{"compound": "Al6P3SbAs2", "space_group": "#5", "method": "DFT (PBE)", "conventional cell volume (Z = 2) [Å³]": 554.8}